Computed values

Task: estimate the r2SCAN meta-GGA result for a (1 0 0)-oriented surface of Sc2CoIn intermetallic (P4/mmm, no. 123) (outermost layer a half layer of Sc, subsurface CoIn).
Answer: local moment on the cobalt atoms nearest the surface 0.69 Bohr magnetons

Q: What does r2SCAN+rVV10 give for the (100) surface of ThBi (Pm-3m) (ending in half a plane of Bi over Th)?
A: The local moment on the thorium atoms nearest the surface is 0.38 Bohr magnetons.